LDA gives a sheet of Ca2HgI4 (R-3m) (1 layer) an energy of cleavage of 0.12 J m-2.

r2SCAN with HSE06 band edges predicts that interstitial H in Cs5BiMo4O16 (C2/c) has a zero-phonon line energy E$_{ZPL}$ for capture of a hole by the defect with charge 0 of 3.07 eV, a structural relaxation energy after a defect of charge 0 captures a hole of 1.26 eV, a mean phonon energy ħω for hole capture at q = 0 of 72 meV, a classical hole capture barrier from the configuration coordinate diagram (initial charge 0) of 0.65 eV, a free-to-bound emission peak (radiative hole capture, initial q = 0) of 1.81 eV and an emission FWHM at 300 K for hole capture in charge state 0 of 0.75 eV.

HSE06 + SOC gives electrons in LaSb5O12 (R-3m) a maximum PF/τ at 300 K of 20 ×10¹⁰ W/(m K² s), a maximum PF/τ at 600 K of 32 ×10¹⁰ W/(m K² s) and a maximum PF/τ at 900 K of 35 ×10¹⁰ W/(m K² s).

HSE06 + SOC predicts that tetragonal Sn$_2$RuNiTa$_2$ (I$\bar{4}$2d) has an electrical conductivity per relaxation time σ/τ of the undoped material at 300 K of 5.5e-06 ×10¹⁸ per Ω m s, an electrical conductivity per relaxation time σ/τ of the undoped material at 600 K of 0.0088 ×10¹⁸ per Ω m s and an electrical conductivity per relaxation time σ/τ of the undoped material at 900 K of 0.15 ×10¹⁸ per Ω m s.